DFT results

[DFT (PBE)] ordered CdTe0.5S0.5 (#115): computed bandgap energy = 0.53 eV
[DFT (PBE)] ThB6 (thorium hexaboride) (#221): magnetic moment per atom = 0.00 μ_B/atom
[WC] Al2PSb (P-4m2) (remark: doubtful): electron band mass = 0.20 m₀
[DFT (PBE)] AlB2-type ScB2 (P6/mmm), at 1.5 GPa: lowest zone-centre optic mode frequency (negative when imaginary) = 419.9 1/cm